Computed values

YGeS (P4/nmm) by r2SCAN → unscreened intraband plasma energy 5.59 eV, minimum principal-axis bare plasma energy ħω_p,min 1.17 eV, lowest bulk plasmon energy 17.42 eV, −ε′/ε″ (633 nm) 0.59, solar absorptance α_s (opaque) 46 %
Y2RhAgGa4 (Amm2) by r2SCAN → unscreened intraband plasma energy 3.89 eV, minimum principal-axis bare plasma energy ħω_p,min 3.46 eV, lowest bulk plasmon energy 14.13 eV, −ε′/ε″ (633 nm) 0.03, solar absorptance α_s (opaque) 45 %, daylight transmittance of a 10 nm film 28 %
SrIr2Zn (R-3m) by r2SCAN → unscreened intraband plasma energy 2.84 eV, minimum principal-axis bare plasma energy ħω_p,min 1.08 eV, lowest bulk plasmon energy 6.70 eV, solar absorptance α_s (opaque) 48 %, daylight transmittance of a 10 nm film 42 %, bandwidth of hyperbolic dispersion 0.51 eV
SbSe2 (R-3m) by r²SCAN+rVV10 → unscreened intraband plasma energy 3.30 eV, minimum principal-axis bare plasma energy ħω_p,min 1.88 eV, lowest bulk plasmon energy 0.99 eV, photon-energy span of the clear window above the plasmon 0.07 eV, solar absorptance α_s (opaque) 62 %, daylight transmittance of a 10 nm film 52 %
ScZr2TiCo2 (Ibam) by r2SCAN → unscreened intraband plasma energy 3.38 eV, minimum principal-axis bare plasma energy ħω_p,min 3.24 eV, lowest bulk plasmon energy 14.92 eV, solar absorptance α_s (opaque) 45 %, daylight transmittance of a 10 nm film 19 %, bandwidth of hyperbolic dispersion 0.00 eV
SrNiZn11 (C2/m) by r2SCAN → unscreened intraband plasma energy 5.32 eV, minimum principal-axis bare plasma energy ħω_p,min 4.72 eV, lowest bulk plasmon energy 11.93 eV, −ε′/ε″ (633 nm) 0.34, solar absorptance α_s (opaque) 27 %, daylight transmittance of a 10 nm film 16 %
MoPd3 (Pmmn) by r2SCAN → unscreened intraband plasma energy 4.33 eV, minimum principal-axis bare plasma energy ħω_p,min 2.72 eV, lowest bulk plasmon energy 9.09 eV, solar absorptance α_s (opaque) 34 %, daylight transmittance of a 10 nm film 9 %, bandwidth of hyperbolic dispersion 0.00 eV
Sc2RuIn (P4/mmm) by r2SCAN → unscreened intraband plasma energy 4.34 eV, minimum principal-axis bare plasma energy ħω_p,min 3.74 eV, lowest bulk plasmon energy 12.51 eV, solar absorptance α_s (opaque) 46 %, daylight transmittance of a 10 nm film 23 %, bandwidth of hyperbolic dispersion 0.00 eV
Sr2Mg6Al3 (P-62m) by r2SCAN → unscreened intraband plasma energy 3.64 eV, minimum principal-axis bare plasma energy ħω_p,min 2.82 eV, lowest bulk plasmon energy 11.02 eV, −ε′/ε″ (633 nm) 0.43, solar absorptance α_s (opaque) 33 %, daylight transmittance of a 10 nm film 27 %
BaAu2Zn3 (P6/mmm) by r2SCAN → unscreened intraband plasma energy 5.41 eV, minimum principal-axis bare plasma energy ħω_p,min 4.23 eV, lowest bulk plasmon energy 8.19 eV, −ε′/ε″ (633 nm) 1.2, solar absorptance α_s (opaque) 25 %, daylight transmittance of a 10 nm film 34 %
Y6Ni2Ag (Immm) by r2SCAN → unscreened intraband plasma energy 1.58 eV, minimum principal-axis bare plasma energy ħω_p,min 1.32 eV, lowest bulk plasmon energy 12.15 eV, −ε′/ε″ (633 nm) 0.31, solar absorptance α_s (opaque) 42 %, daylight transmittance of a 10 nm film 29 %
Hf6ZnSe2 (P-62m) by r2SCAN → unscreened intraband plasma energy 2.38 eV, minimum principal-axis bare plasma energy ħω_p,min 2.29 eV, lowest bulk plasmon energy 19.30 eV, −ε′/ε″ (633 nm) 0.07, solar absorptance α_s (opaque) 42 %, daylight transmittance of a 10 nm film 20 %
Ba3Ag (Immm) by r2SCAN → unscreened intraband plasma energy 2.32 eV, minimum principal-axis bare plasma energy ħω_p,min 1.66 eV, lowest bulk plasmon energy 4.44 eV, photon-energy span of the clear window above the plasmon 0.00 eV, −ε′/ε″ (633 nm) 0.30, solar absorptance α_s (opaque) 48 %
Sc3PdGa5 (P-62m) by r2SCAN → unscreened intraband plasma energy 2.60 eV, minimum principal-axis bare plasma energy ħω_p,min 2.35 eV, lowest bulk plasmon energy 14.69 eV, solar absorptance α_s (opaque) 46 %, daylight transmittance of a 10 nm film 18 %, bandwidth of hyperbolic dispersion 0.00 eV
ordered Zr0.5Ti0.5N (R-3m) by r2SCAN → unscreened intraband plasma energy 7.48 eV, minimum principal-axis bare plasma energy ħω_p,min 7.39 eV, lowest bulk plasmon energy 15.10 eV, −ε′/ε″ (633 nm) 3.8, solar absorptance α_s (opaque) 20 %, daylight transmittance of a 10 nm film 67 %
La6SnSb (P4/mmm) by r2SCAN → unscreened intraband plasma energy 4.22 eV, minimum principal-axis bare plasma energy ħω_p,min 3.99 eV, lowest bulk plasmon energy 10.18 eV, −ε′/ε″ (633 nm) 0.59, solar absorptance α_s (opaque) 35 %, daylight transmittance of a 10 nm film 32 %
Pd3Pt5 (P4/mmm) by r2SCAN → unscreened intraband plasma energy 7.15 eV, minimum principal-axis bare plasma energy ħω_p,min 6.77 eV, −ε′/ε″ (633 nm) 1.1, solar absorptance α_s (opaque) 21 %, daylight transmittance of a 10 nm film 19 %, bandwidth of hyperbolic dispersion 0.00 eV
Mg4TaPd5 (P4/mmm) by r2SCAN → unscreened intraband plasma energy 5.34 eV, minimum principal-axis bare plasma energy ħω_p,min 5.17 eV, −ε′/ε″ (633 nm) 0.50, solar absorptance α_s (opaque) 31 %, daylight transmittance of a 10 nm film 32 %, bandwidth of hyperbolic dispersion 0.00 eV
Y3MgRh4 (R-3m) by r2SCAN → unscreened intraband plasma energy 4.91 eV, minimum principal-axis bare plasma energy ħω_p,min 4.84 eV, lowest bulk plasmon energy 11.93 eV, −ε′/ε″ (633 nm) 0.52, solar absorptance α_s (opaque) 40 %, daylight transmittance of a 10 nm film 41 %
Mg2Ir2Zn3 (C2/m) by r2SCAN → unscreened intraband plasma energy 4.28 eV, minimum principal-axis bare plasma energy ħω_p,min 3.85 eV, lowest bulk plasmon energy 14.22 eV, solar absorptance α_s (opaque) 46 %, daylight transmittance of a 10 nm film 24 %, bandwidth of hyperbolic dispersion 0.00 eV
NiCu5Ge2 (Pbam) by r2SCAN → unscreened intraband plasma energy 6.43 eV, minimum principal-axis bare plasma energy ħω_p,min 6.08 eV, lowest bulk plasmon energy 17.25 eV, −ε′/ε″ (633 nm) 1.0, solar absorptance α_s (opaque) 28 %, daylight transmittance of a 10 nm film 36 %
Sr3AgGa (Cmcm) by r²SCAN+rVV10 → unscreened intraband plasma energy 3.06 eV, minimum principal-axis bare plasma energy ħω_p,min 2.77 eV, lowest bulk plasmon energy 9.59 eV, −ε′/ε″ (633 nm) 0.74, solar absorptance α_s (opaque) 39 %, daylight transmittance of a 10 nm film 49 %
Y8SiTe3Se3 (R-3m) by r²SCAN+rVV10 → unscreened intraband plasma energy 2.37 eV, minimum principal-axis bare plasma energy ħω_p,min 1.81 eV, lowest bulk plasmon energy 15.66 eV, −ε′/ε″ (633 nm) 0.10, solar absorptance α_s (opaque) 53 %, daylight transmittance of a 10 nm film 54 %
MgPd3Ag2 (Cmmm) by r2SCAN → unscreened intraband plasma energy 5.67 eV, minimum principal-axis bare plasma energy ħω_p,min 5.45 eV, −ε′/ε″ (633 nm) 0.48, solar absorptance α_s (opaque) 36 %, daylight transmittance of a 10 nm film 29 %, bandwidth of hyperbolic dispersion 0.00 eV